formula	symmetry	case	functional	lowest optical-branch frequency at the BZ center (negative for an imaginary mode) [cm^-1]
Hf2Pd	#139	+0.5% equibiaxial strain in (001)	SevenNet-0 (machine-learned potential)	80.66